We ran r²SCAN on ZnBeS₂ (zinc beryllium sulfide) in P3m1 and found that its vib. entropy (50 K) is 6.0 J/(mol K), its vib. entropy (100 K) is 22.4 J/(mol K), its vib. entropy (200 K) is 58.8 J/(mol K), its vib. entropy (298 K) is 89.2 J/(mol K), its vib. entropy (600 K) is 152.0 J/(mol K) and its vib. entropy (1000 K) is 201.2 J/(mol K).
When W₅Ge₃ (tungsten germanide) in I4/mcm is calculated with r²SCAN, the vib. entropy (50 K) is 30.4 J/(mol K), the vib. entropy (100 K) is 99.2 J/(mol K), the vib. entropy (200 K) is 208.0 J/(mol K), the vib. entropy (298 K) is 281.6 J/(mol K), the vib. entropy (600 K) is 416.8 J/(mol K) and the vib. entropy (1000 K) is 517.6 J/(mol K).
We ran r²SCAN on copper tungstate (CuWO₄) in P-1 and found that its vib. entropy (50 K) is 10.8 J/(mol K), its vib. entropy (100 K) is 33.6 J/(mol K), its vib. entropy (200 K) is 81.0 J/(mol K), its vib. entropy (298 K) is 121.2 J/(mol K), its vib. entropy (600 K) is 208.8 J/(mol K) and its vib. entropy (1000 K) is 280.8 J/(mol K).
When TiTa₂O₆ (titanium tantalum oxide) in P4₂/mnm is calculated with r2SCAN+U, the vib. entropy (50 K) is 12.6 J/(mol K), the vib. entropy (100 K) is 43.2 J/(mol K), the vib. entropy (200 K) is 113.4 J/(mol K), the vib. entropy (298 K) is 175.5 J/(mol K), the vib. entropy (600 K) is 310.5 J/(mol K) and the vib. entropy (1000 K) is 420.3 J/(mol K).
When NdRh₄B₄ (neodymium rhodium boride) in P4₂/nmc is calculated with r²SCAN, the vib. entropy (50 K) is 16.2 J/(mol K), the vib. entropy (100 K) is 63.0 J/(mol K), the vib. entropy (200 K) is 150.3 J/(mol K), the vib. entropy (298 K) is 219.6 J/(mol K), the vib. entropy (600 K) is 361.8 J/(mol K) and the vib. entropy (1000 K) is 472.5 J/(mol K).
We ran r²SCAN on MgBeSi₂As₄ in I-4 and found that its vib. entropy (50 K) is 17.6 J/(mol K), its vib. entropy (100 K) is 59.2 J/(mol K), its vib. entropy (200 K) is 140.8 J/(mol K), its vib. entropy (298 K) is 204.0 J/(mol K), its vib. entropy (600 K) is 332.8 J/(mol K) and its vib. entropy (1000 K) is 432.0 J/(mol K).
We ran r2SCAN+rVV10 on ordered W₀.₇₅Mo₀.₂₅Se₀.₅S₁.₅ in P3m1 and found that its vib. entropy (50 K) is 5.1 J/(mol K), its vib. entropy (100 K) is 18.0 J/(mol K), its vib. entropy (200 K) is 47.7 J/(mol K), its vib. entropy (298 K) is 71.7 J/(mol K), its vib. entropy (600 K) is 120.0 J/(mol K) and its vib. entropy (1000 K) is 157.2 J/(mol K).
When Mn₂AlCr₃S₈ (manganese aluminum chromium sulfide) in R-3m is calculated with r²SCAN, the vib. entropy (50 K) is 17 J/(mol K), the vib. entropy (100 K) is 78 J/(mol K), the vib. entropy (200 K) is 223 J/(mol K), the vib. entropy (298 K) is 337 J/(mol K), the vib. entropy (600 K) is 566 J/(mol K) and the vib. entropy (1000 K) is 741 J/(mol K).
We ran r²SCAN on Fe₃Co intermetallic in Cmmm and found that its vib. entropy (50 K) is 2.8 J/(mol K), its vib. entropy (100 K) is 20.0 J/(mol K), its vib. entropy (200 K) is 63.2 J/(mol K), its vib. entropy (298 K) is 97.2 J/(mol K), its vib. entropy (600 K) is 162.8 J/(mol K) and its vib. entropy (1000 K) is 212.8 J/(mol K).
When GdMoO₄F in P2₁/c is calculated with r²SCAN, the vib. entropy (50 K) is 14.0 J/(mol K), the vib. entropy (100 K) is 46.2 J/(mol K), the vib. entropy (200 K) is 109.2 J/(mol K), the vib. entropy (298 K) is 158.2 J/(mol K), the vib. entropy (600 K) is 262.5 J/(mol K) and the vib. entropy (1000 K) is 347.2 J/(mol K).
When HfP₂O₆F₂ in P-3m1 is calculated with r2SCAN+rVV10, the vib. entropy (50 K) is 24 J/(mol K), the vib. entropy (100 K) is 65 J/(mol K), the vib. entropy (200 K) is 145 J/(mol K), the vib. entropy (298 K) is 210 J/(mol K), the vib. entropy (600 K) is 358 J/(mol K) and the vib. entropy (1000 K) is 484 J/(mol K).
We ran r²SCAN on YZrN2 in R-3m and found that its vib. entropy (50 K) is 2.4 J/(mol K), its vib. entropy (100 K) is 15.2 J/(mol K), its vib. entropy (200 K) is 48.4 J/(mol K), its vib. entropy (298 K) is 77.6 J/(mol K), its vib. entropy (600 K) is 139.2 J/(mol K) and its vib. entropy (1000 K) is 188.4 J/(mol K).
We ran r²SCAN on NaCrSeS in R3m and found that its vib. entropy (50 K) is 7.6 J/(mol K), its vib. entropy (100 K) is 32.4 J/(mol K), its vib. entropy (200 K) is 81.6 J/(mol K), its vib. entropy (298 K) is 117.2 J/(mol K), its vib. entropy (600 K) is 184.0 J/(mol K) and its vib. entropy (1000 K) is 234.0 J/(mol K).
We ran r²SCAN on CuAl₃P₂Se₂ in P-4m2 and found that its vib. entropy (50 K) is 20.0 J/(mol K), its vib. entropy (100 K) is 64.8 J/(mol K), its vib. entropy (200 K) is 148.8 J/(mol K), its vib. entropy (298 K) is 213.6 J/(mol K), its vib. entropy (600 K) is 343.2 J/(mol K) and its vib. entropy (1000 K) is 442.4 J/(mol K).
We ran r2SCAN+rVV10 on TeS in P1 and found that its vib. entropy (50 K) is 14.8 J/(mol K), its vib. entropy (100 K) is 33.8 J/(mol K), its vib. entropy (200 K) is 61.0 J/(mol K), its vib. entropy (298 K) is 79.0 J/(mol K), its vib. entropy (600 K) is 112.8 J/(mol K) and its vib. entropy (1000 K) is 138.0 J/(mol K).
When Mg₆Sn₂Ge (magnesium tin germanide) in Immm is calculated with r²SCAN, the vib. entropy (50 K) is 25.2 J/(mol K), the vib. entropy (100 K) is 90.9 J/(mol K), the vib. entropy (200 K) is 207.9 J/(mol K), the vib. entropy (298 K) is 288.9 J/(mol K), the vib. entropy (600 K) is 441.0 J/(mol K) and the vib. entropy (1000 K) is 554.4 J/(mol K).
When Na4OsH6 in R-3c is calculated with r²SCAN, the vib. entropy (50 K) is 22 J/(mol K), the vib. entropy (100 K) is 66 J/(mol K), the vib. entropy (200 K) is 141 J/(mol K), the vib. entropy (298 K) is 198 J/(mol K), the vib. entropy (600 K) is 331 J/(mol K) and the vib. entropy (1000 K) is 451 J/(mol K).
When YMoN₃ (yttrium molybdenum nitride) in Pmc2₁ is calculated with r²SCAN, the vib. entropy (50 K) is 5.5 J/(mol K), the vib. entropy (100 K) is 23.0 J/(mol K), the vib. entropy (200 K) is 62.0 J/(mol K), the vib. entropy (298 K) is 95.0 J/(mol K), the vib. entropy (600 K) is 168.0 J/(mol K) and the vib. entropy (1000 K) is 228.0 J/(mol K).
When La₂GeI₂ in P-3m1 is calculated with r2SCAN+rVV10, the vib. entropy (50 K) is 41.0 J/(mol K), the vib. entropy (100 K) is 102.5 J/(mol K), the vib. entropy (200 K) is 180.5 J/(mol K), the vib. entropy (298 K) is 229.0 J/(mol K), the vib. entropy (600 K) is 315.0 J/(mol K) and the vib. entropy (1000 K) is 378.5 J/(mol K).
We ran r²SCAN on CuGaF6 in R-3 and found that its vib. entropy (50 K) is 7.2 J/(mol K), its vib. entropy (100 K) is 36.0 J/(mol K), its vib. entropy (200 K) is 105.6 J/(mol K), its vib. entropy (298 K) is 164.8 J/(mol K), its vib. entropy (600 K) is 288.8 J/(mol K) and its vib. entropy (1000 K) is 387.2 J/(mol K).
When AgMgF₃ (silver magnesium fluoride) in Pnma is calculated with r²SCAN, the vib. entropy (50 K) is 15.5 J/(mol K), the vib. entropy (100 K) is 45.0 J/(mol K), the vib. entropy (200 K) is 98.0 J/(mol K), the vib. entropy (298 K) is 138.0 J/(mol K), the vib. entropy (600 K) is 218.5 J/(mol K) and the vib. entropy (1000 K) is 281.0 J/(mol K).
We ran r2SCAN+U on Mg₄MnO₅ (magnesium manganese oxide) in C2/m and found that its vib. entropy (50 K) is 2 J/(mol K), its vib. entropy (100 K) is 19 J/(mol K), its vib. entropy (200 K) is 86 J/(mol K), its vib. entropy (298 K) is 153 J/(mol K), its vib. entropy (600 K) is 304 J/(mol K) and its vib. entropy (1000 K) is 426 J/(mol K).
We ran r2SCAN+U+rVV10 on Tl₂Ni(H₂P₂O₇)₂·2H₂O in P-1 and found that its vib. entropy (50 K) is 81 J/(mol K), its vib. entropy (100 K) is 186 J/(mol K), its vib. entropy (200 K) is 366 J/(mol K), its vib. entropy (298 K) is 518 J/(mol K), its vib. entropy (600 K) is 874 J/(mol K) and its vib. entropy (1000 K) is 1197 J/(mol K).
When 6R-calcium disilicide (CaSi2) in R-3m is calculated with r²SCAN, the vib. entropy (50 K) is 3.6 J/(mol K), the vib. entropy (100 K) is 18.3 J/(mol K), the vib. entropy (200 K) is 50.1 J/(mol K), the vib. entropy (298 K) is 74.7 J/(mol K), the vib. entropy (600 K) is 123.3 J/(mol K) and the vib. entropy (1000 K) is 160.8 J/(mol K).